First-principles data

Calculations on Hf2MnS4 (No. 12) with r2SCAN meta-GGA yield an electronic density of states N(E_F) with SO coupling of 0.27 per eV per atom and an atomization energy per atom with SOC of 5.41 eV per atom.
In the lab, unstrained SiO2 (amorphous, fused silica) shows a band gap of 9.0 eV (298 K). With HSE06 hybrid DFT, we obtain for α-cristobalite SiO2 (P41212) (+1% biaxial strain in the (001) plane, other dimensions held) a calculated E_g of 7.4 eV.